Calculated properties

According to r²SCAN+rVV10, chromic oxide in No. 167 has a work of adhesion to MgO(001) by r2SCAN+rVV10 of 1.43 J/m², an energy of the interface with MgO(001) by r2SCAN+rVV10 of 2.24 J/m² and a wetting ratio with MgO(001) by r2SCAN+rVV10 of 0.30.